monoclinic CaTl2I4 (C2/m), at 1 GPa | DFT (r2SCAN) | lowest optical-branch frequency at the BZ center (negative for an imaginary mode): 22.10 cm⁻¹ | orientationally averaged electronic relative permittivity εr,∞: 4.769 | long-wavelength refractive index n∞ averaged over polarisation directions: 2.184
tetragonal WMnRh2 (P4/mmm) | DFT (r2SCAN) | W-projected spin moment magnitude from a calculation with spin-orbit coupling: 0.67 μ_B | Mn-projected spin moment magnitude from a calculation with spin-orbit coupling: 3.36 μ_B | net spin moment with SOC: 2.64 μB per formula unit